Calculated properties

compound	space group	system	method	remark	result
AGGS (AgGaGeS4)	#82	point defect Ge_Ga	r2SCAN with HSE06 band edges	-	ZPL energy for hole capture by the 0 charge state 2.16 eV; reorganization energy for hole capture by the q = 0 defect 0.65 eV; mean energy of the phonons coupled to hole capture by a centre of charge 0 33 meV; Huang–Rhys factor S (lower bound, hole capture, q = 0) 19.7; classical barrier ΔEb for non-radiative hole capture in the 0 charge state 0.88 eV; emission maximum assuming radiative hole capture by a center of charge 0 1.51 eV
Na2PdO2	Immm	V on Pd's site	r2SCAN with HSE06 band edges	-	ZPL energy for hole capture by the 0 charge state 1.73 eV
trirutile-type lithium hexafluorogermanate	-	point defect H_i	r2SCAN with HSE06 band edges	-	ZPL energy for hole capture by the -1 charge state 6.17 eV; reorganization energy for hole capture by the q = -1 defect 3.45 eV; emission maximum assuming radiative hole capture by a center of charge -1 2.72 eV; full width at half maximum of the emission band at 300 K for hole capture at charge -1 1.23 eV
Ba(PF6)F	#2	point defect Na_Ba	r2SCAN with HSE06 band edges	further charges may be stable	zero-phonon transition energy for electron capture by the q = 0 defect 5.78 eV; relaxation energy for electron capture in charge state 0 2.93 eV; average phonon energy for electron capture in charge state 0 45 meV; lower-bound estimate of the Huang–Rhys parameter S for electron trapping in charge state 0 64.5; classical electron capture barrier ΔEb (initial charge 0) 0.69 eV; luminescence band maximum for radiative capture of an electron by the defect with charge 0 2.85 eV
YScO2(O2)	#8	point defect V_Sc	r2SCAN with HSE06 band edges	further charges may be stable	zero-phonon transition energy for electron capture by the q = -2 defect 3.24 eV; relaxation energy for electron capture in charge state -2 1.20 eV; average phonon energy for electron capture in charge state -2 91 meV; lower-bound estimate of the Huang–Rhys parameter S for electron trapping in charge state -2 13.2; classical electron capture barrier ΔEb (initial charge -2) 0.86 eV; luminescence band maximum for radiative capture of an electron by the defect with charge -2 2.04 eV
titanite-type CaAlTaO5	-	point defect F_O, site 4e at 0 0.07 0.25	r2SCAN with HSE06 band edges	further charges may be stable	ZPL energy for hole capture by the 0 charge state 4.72 eV; reorganization energy for hole capture by the q = 0 defect 1.19 eV; mean energy of the phonons coupled to hole capture by a centre of charge 0 80 meV; classical barrier ΔEb for non-radiative hole capture in the 0 charge state 2.63 eV; emission maximum assuming radiative hole capture by a center of charge 0 3.54 eV; full width at half maximum of the emission band at 300 K for hole capture at charge 0 0.76 eV
BaBi2O6	#162	point defect O_i	r2SCAN with HSE06 band edges	-	ZPL energy for hole capture by the 0 charge state 1.71 eV; classical barrier ΔEb for non-radiative hole capture in the 0 charge state 0.11 eV
Ca4SiN4	#14	point defect V_Ca, site 4e at 0.35 0.65 0.23	r2SCAN with HSE06 band edges	-	zero-phonon transition energy for electron capture by the q = -1 defect 1.28 eV; relaxation energy for electron capture in charge state -1 0.70 eV; average phonon energy for electron capture in charge state -1 64 meV; lower-bound estimate of the Huang–Rhys parameter S for electron trapping in charge state -1 11.0; classical electron capture barrier ΔEb (initial charge -1) 0.12 eV; luminescence band maximum for radiative capture of an electron by the defect with charge -1 0.58 eV
AgCuGa2Se4	#82	point defect Ni_Cu	r2SCAN with HSE06 band edges	-	zero-phonon transition energy for electron capture by the q = +1 defect 0.70 eV; relaxation energy for electron capture in charge state +1 0.14 eV; average phonon energy for electron capture in charge state +1 20 meV; lower-bound estimate of the Huang–Rhys parameter S for electron trapping in charge state +1 7.1; classical electron capture barrier ΔEb (initial charge +1) 0.53 eV; luminescence band maximum for radiative capture of an electron by the defect with charge +1 0.55 eV
MgAl2TiO6	#146	point defect Ga_Ti	r2SCAN with HSE06 band edges	further charges may be stable	zero-phonon transition energy for electron capture by the q = 0 defect 3.74 eV; relaxation energy for electron capture in charge state 0 1.31 eV; average phonon energy for electron capture in charge state 0 66 meV; lower-bound estimate of the Huang–Rhys parameter S for electron trapping in charge state 0 20.0; classical electron capture barrier ΔEb (initial charge 0) 1.12 eV; luminescence band maximum for radiative capture of an electron by the defect with charge 0 2.42 eV
4H-SiC	P63mc	Si vacancy, site 2a at 0 0 0	HSE06	-	zero-phonon transition energy for electron capture by the q = +2 defect 1.76 eV; relaxation energy for electron capture in charge state +2 0.33 eV; average phonon energy for electron capture in charge state +2 95 meV; lower-bound estimate of the Huang–Rhys parameter S for electron trapping in charge state +2 3.5; classical electron capture barrier ΔEb (initial charge +2) 1.55 eV; luminescence band maximum for radiative capture of an electron by the defect with charge +2 1.43 eV
strontium nitride fluoride (Sr2NF)	#227	point defect O_N	r2SCAN with HSE06 band edges	-	ZPL energy for hole capture by the -1 charge state 1.91 eV; reorganization energy for hole capture by the q = -1 defect 0.49 eV; mean energy of the phonons coupled to hole capture by a centre of charge -1 36 meV; Huang–Rhys factor S (lower bound, hole capture, q = -1) 13.5; classical barrier ΔEb for non-radiative hole capture in the -1 charge state 1.04 eV; emission maximum assuming radiative hole capture by a center of charge -1 1.42 eV
Rb2NaHoF6	I4/m	O on F's site, site 4e at 0 0 0.26	r2SCAN with HSE06 band edges	-	ZPL energy for hole capture by the -1 charge state 4.71 eV; reorganization energy for hole capture by the q = -1 defect 1.74 eV; mean energy of the phonons coupled to hole capture by a centre of charge -1 49 meV; Huang–Rhys factor S (lower bound, hole capture, q = -1) 35.5; classical barrier ΔEb for non-radiative hole capture in the -1 charge state 1.27 eV; emission maximum assuming radiative hole capture by a center of charge -1 2.97 eV
β-silicon triboride	-	point defect V_Si, site 8h at 0 0.15 0.0	r2SCAN with HSE06 band edges	further charges may be stable	ZPL energy for hole capture by the -1 charge state 1.52 eV; reorganization energy for hole capture by the q = -1 defect 0.28 eV; mean energy of the phonons coupled to hole capture by a centre of charge -1 70 meV; Huang–Rhys factor S (lower bound, hole capture, q = -1) 4.1; classical barrier ΔEb for non-radiative hole capture in the -1 charge state 1.33 eV; emission maximum assuming radiative hole capture by a center of charge -1 1.23 eV
strontium orthogermanate (Sr2GeO4)	#14	point defect N_O, site 4e at 0.28 0.52 0.06	HSE06	-	ZPL energy for hole capture by the -1 charge state 3.03 eV; reorganization energy for hole capture by the q = -1 defect 1.21 eV; mean energy of the phonons coupled to hole capture by a centre of charge -1 53 meV; Huang–Rhys factor S (lower bound, hole capture, q = -1) 22.7; classical barrier ΔEb for non-radiative hole capture in the -1 charge state 0.68 eV; emission maximum assuming radiative hole capture by a center of charge -1 1.81 eV
Cu2MgSiSe3S	#8	point defect P_Si	r2SCAN with HSE06 band edges	-	ZPL energy for hole capture by the 0 charge state 1.24 eV; reorganization energy for hole capture by the q = 0 defect 0.28 eV; mean energy of the phonons coupled to hole capture by a centre of charge 0 24 meV; Huang–Rhys factor S (lower bound, hole capture, q = 0) 11.6; classical barrier ΔEb for non-radiative hole capture in the 0 charge state 0.82 eV; emission maximum assuming radiative hole capture by a center of charge 0 0.96 eV